First-principles data

r²SCAN run on BiB₂O₃F₃ [No. 1] finished: conventional cell volume (Z = 1) = 104.0 Å³
optPBE-vdW run on Sn₂NiCoCa [No. 119] finished: conventional cell volume (10 atoms) = 208.2 Å³
r²SCAN run on ZnBeSe₂ [No. 1] finished: conventional cell volume (8 atoms) = 158.7 Å³
r2SCAN+rVV10 run on beta-K₂Te₂ finished: conventional cell volume (Z = 2) = 324.8 Å³, volume per atom = 40.60 Å³
r²SCAN run on TlYbLi₂ [No. 225] finished: conventional cell volume = 332.6 Å³, number of formula units Z = 4, volume per atom = 20.79 Å³
GGA-PBEsol run on BaCaCr2O6 [P4/mmm] (remark: not the ground state) finished: conventional cell volume = 110.5 Å³, number of formula units Z = 1
LDA run on InPtRhSc [No. 119] finished: conventional cell volume (Z = 2) = 129.0 Å³, volume per atom = 16.13 Å³
r²SCAN run on GaAuZr₄ [No. 124] finished: conventional cell volume = 249.3 Å³, number of atoms in the cell = 12, volume per atom = 20.78 Å³
r²SCAN run on NiMg₃Pr [No. 65] finished: conventional cell volume = 447.6 Å³, number of atoms in the cell = 20
r²SCAN run on ScBi₂O₄F [No. 123] finished: conventional cell volume = 115.1 Å³, number of atoms in the cell = 8
GGA-PBEsol run on Pb₂ZnMgP₄O₁₆ [No. 12] finished: conventional cell volume = 578.5 Å³, number of formula units Z = 2
BEEF-vdW run on AlIn₄SbP₄ [No. 44] finished: conventional cell volume = 546.0 Å³, number of formula units Z = 2